Simulation summary

crystal  symmetry  case  theory  remark  surface energy [J/m2]
GeAs2Se4  R-3m  (0001) surface, ending in Se over As  r²SCAN+rVV10  -  0.17
PbMo6O12  R-3  (01-12) surface  r²SCAN  -  0.56
MgVO2  R-3m  (10-17) surface  r²SCAN+U  may be polar  1.76
Sr7AuGa16Te16Se16  P2  (10-1) surface  r²SCAN  -  0.22
SrCu2As2  I4/mmm  (116) surface  r²SCAN  -  0.56
Li3Zn2Be8B3O16(103) surface  P-4, tetragonal  -  r²SCAN  -  1.39
C6H5O4N3(100) surface  P-1, triclinic  -  r²SCAN+rVV10  -  0.14
Sc2IrIn8(100) surface  P4/mmm, tetragonal  -  r²SCAN  -  0.86